GeSeTe in Immm / rVV10 / conventional cell volume (12 atoms): 372.9 Å³